A neutral vacancy on the Pt sublattice (VPt) in Pt2Ni9Sb (P4/mmm) was studied in r2SCAN, where its M_tot(with vacancy) − M_tot(pristine) equals -0.66 Bohr magnetons.

The (100) surface of MgAgSb (F-43m) was studied in RPBE, where its N adsorption energy (RPBE) equals 1.52 eV.

AuGdTe2 (P-421m) was studied in r²SCAN+rVV10 shifted to the HSE06 gap, where its calculated blueshift of the absorption onset from the bandgap equals 0.06 eV, its photon energy hν at the 10 per micron onset of direct absorption equals 2.04 eV, its direct absorption coefficient at 589 nm equals 13 per μm and its ideal PCE at 0.5 μm absorber thickness (direct transitions only) equals 24.9 %.

Within MEAM (force field), the (10-11) facet of Mg3Ca (P63/mmc) (7.9 Å film) is found to have a γ_surf of 0.60 J m-2.

substitutional O on the As site at the ErAs(001)/GaAs(001) interface, As-terminated (1.56×10¹⁴ per cm²) was studied in HSE06 (remark: the Fermi level reaches a band edge; a lone dopant may differ; an idealized interface; the same calculation in r2SCAN failed its lab check on Si and Ge), where its electron Schottky barrier height equals 1.30 eV and its valence-band Schottky barrier equals 0.05 eV.

Within r²SCAN+D3(BJ), SrTl2O2 (R-3m) (on the lattice of CaTl2O2) is found to have a calculated band gap of 2.00 eV.

Ru6Gd4O19 (I23) was studied in HSE06, where its calculated band gap equals 0.21 eV.

ScPSe2S2 (P-1) was studied in r²SCAN+rVV10, where its formation energy relative to the convex hull equals 6 meV/atom, its E_coh per atom equals 4.19 eV/atom and its crystal density equals 3.54 g/cm3.

Sn3Ba5 (I4/mcm) was studied in r2SCAN, where its crystal density equals 4.90 g/cm3, its energy above the lowest-energy combination of other phases equals 16 meV/atom, its E_coh per atom equals 3.27 eV/atom and its DOS at the Fermi level equals 0.21 per eV per atom.

ZnSiSbAs (Pc) (2 + 2 superlattice) was studied in PBEsol, where its average volume per atom equals 24.1 Å³/atom.

Within r²SCAN+rVV10 with HSE06 band edges, the BaGeF6(10-10)/Na4OI2(001) heterointerface is found to have a VBM of BaGeF6 relative to Na4OI2 of -5.37 eV and a CBM of BaGeF6 relative to Na4OI2 of -0.54 eV.

Within r²SCAN+U, FeNiLa2O6 (C2/m) is found to have a density of states at the Fermi energy of 0.12 per eV per atom.